First-principles data

Within LDA, GeSi2O6 in C2 (under uniaxial strain of +1% in the [010] direction) is found to have an atomic volume of 12.2 Å³/atom.